First-principles data

YNiBC (space group P4/nmm), (111) surface, slab: large by RPBE → adsorption energy of O by RPBE -0.832 eV
Mo₃B₂ (space group P4/mbm) by RPBE (remark: −1.51 eV on another face) → adsorption energy of O by RPBE -1.28 eV
BaRu₂Sb₂ (space group I4/mmm), (001) surface by RPBE → adsorption energy of O by RPBE 0.28 eV
Fe₈Ga (space group I4/mmm), (110) surface by RPBE → adsorption energy of O by RPBE -0.67 eV, adsorption energy of C by RPBE 1.09 eV, adsorption energy of C less that of O by RPBE 1.765 eV